DFT results

With a dielectric-dependent hybrid+SOC, we obtain for a β-AlInxGa1−xO3 (x = 0.25)/β-Al0.5In0.25Ga1.25O3 heterostructure grown on β-Ga2O3(−201) a conduction band offset (β-Al0.5In0.25Ga1.25O3 relative to β-AlIn0.25Ga0.75O3) of -0.351 eV, a calculated Eg(β-AlIn0.25Ga0.75O3) of 5.746 eV and a calculated Eg(β-Al0.5In0.25Ga1.25O3) of 5.183 eV.